{"formula": "WTaO5", "sg": "Amm2", "xc": "DFT-PBEsol", "conventional cell volume [Å³]": 188.9, "number of formula units Z": 2}
{"formula": "Ti2CaKO6", "sg": "P4/mmm", "xc": "GAM", "unit cell volume [Å³]": 121.9, "number of formula units Z": 1}
{"formula": "ZnAgTi2", "sg": "I4/mmm", "xc": "DFT-r2SCAN", "conventional cell volume (8 atoms) [Å³]": 130.2, "volume per atom [Å³]": 16.27}
{"formula": "LaTlSe2", "sg": "R-3m", "xc": "r²SCAN+rVV10", "cell volume (hexagonal axes) [Å³]": 381.1, "number of atoms in the cell": 12}
{"formula": "AgCaTeCl", "sg": "R-3m", "xc": "HSE06+D3", "unit cell volume (hexagonal axes) [Å³]": 631.7, "number of atoms in the cell": 24}
{"formula": "CrH2", "sg": "I4/mmm", "xc": "DFT-PBE", "cell volume V (6 atoms) [Å³]": 35.51}
{"formula": "Nb2B", "sg": "I4/mcm", "xc": "DFT-r2SCAN", "conventional cell volume [Å³]": 164.9, "number of atoms in the cell": 12}
{"formula": "NP-SnPtLa", "xc": "DFT-r2SCAN", "conventional cell volume (Z = 4) [Å³]": 290.4}
{"formula": "InLa2MgN", "sg": "P4/mmm", "xc": "DFT-PBEsol", "volume of the unit cell [Å³]": 116.0, "number of atoms in the cell": 5}
{"formula": "Ga2AlInS6", "sg": "Cm", "xc": "DFT-PBEsol", "unit cell volume [Å³]": 399.4, "number of formula units Z": 2, "volume per atom [Å³]": 19.97}
{"formula": "Rh3SbTe", "sg": "Cmcm", "xc": "r²SCAN+rVV10", "unit cell volume (20 atoms) [Å³]": 353.4}
{"formula": "Ge2N2O", "sg": "Cmc2_1", "xc": "MACE-MPA-0 (machine-learned potential)", "cell volume [Å³]": 283.1, "number of formula units Z": 4}
{"formula": "AlWMo4", "sg": "C2/m", "xc": "DFT-PBEsol", "unit cell volume [Å³]": 182.8, "number of formula units Z": 2}
{"formula": "CrVTa3N5", "sg": "R3m", "xc": "DFT-r2SCAN", "cell volume V (hexagonal axes, Z = 3) [Å³]": 303.6}
{"formula": "Bi2O2Se", "sg": "I4/mmm", "xc": "PBEsol+D3(BJ)", "unit cell volume [Å³]": 180.3, "number of formula units Z": 2}
{"formula": "NiFe5", "sg": "Cmmm", "xc": "DFT-r2SCAN", "cell volume V [Å³]": 139.1, "number of formula units Z": 2}
{"formula": "PtCaP", "sg": "I4_1md", "xc": "DFT-PBEsol", "conventional cell volume [Å³]": 229.7, "number of formula units Z": 4}
{"formula": "FeAsCl", "sg": "Pmn2_1", "xc": "DFT-PBE", "unit cell volume [Å³]": 100.6, "number of formula units Z": 2, "volume per atom [Å³]": 16.77}
{"formula": "Nb3CN2", "sg": "P-62m", "xc": "PET-OMAD-S (machine-learned potential)", "unit cell volume (Z = 1) [Å³]": 65.11, "volume per atom [Å³]": 10.85}
{"formula": "BAsO3", "sg": "Cc", "xc": "DFT-r2SCAN", "unit cell volume (Z = 4) [Å³]": 258.2}
{"formula": "Cd2AsN3", "sg": "Cmc2_1", "xc": "MACE-MPA-0 (machine-learned potential)", "unit-cell volume (24 atoms) [Å³]": 354.8}
{"formula": "USc3Li3Se8", "sg": "R-3m", "xc": "DFT-r2SCAN", "unit-cell volume (hexagonal axes) [Å³]": 1027, "number of formula units Z": 3}
{"formula": "MoBi6O12", "sg": "R-3", "xc": "r²SCAN+rVV10", "unit-cell volume (hexagonal axes, Z = 3) [Å³]": 859.6}
{"formula": "La2CaTe3", "sg": "P-3m1", "xc": "DFT-PBEsol", "volume of the unit cell (6 atoms) [Å³]": 192.8}
{"formula": "KTi5S8", "sg": "C2/m", "xc": "DFT-r2SCAN", "cell volume [Å³]": 529.2, "number of atoms in the cell": 28}
{"formula": "Nb2AlScO8", "sg": "C222", "xc": "DFT-PBEsol", "unit cell volume (Z = 2) [Å³]": 293.4}
{"formula": "Fe2Sr2O5", "sg": "Ima2", "xc": "DFT-r2SCAN", "unit cell volume (Z = 4) [Å³]": 485.3, "volume per atom [Å³]": 13.48}
{"formula": "Bi2RuTiO8", "sg": "Amm2", "xc": "DFT-PBEsol", "unit-cell volume (Z = 2) [Å³]": 310.6}
{"formula": "Sc2Ge2Se5", "sg": "P-3m1", "xc": "DFT (LDA)", "unit cell volume [Å³]": 199.5, "number of atoms in the cell": 9}
{"formula": "beta-SnTe", "xc": "DFT (LDA)", "volume of the unit cell (8 atoms) [Å³]": 244.3, "volume per atom [Å³]": 30.53}
{"formula": "GaTlCs2F6", "sg": "Fm-3m", "xc": "DFT-r2SCAN", "conventional cell volume (Z = 4) [Å³]": 770.4, "volume per atom [Å³]": 19.26}
{"formula": "InAl3As2Sb2", "sg": "Fmm2", "xc": "DFT-PBE", "volume of the conventional unit cell (32 atoms) [Å³]": 905.1}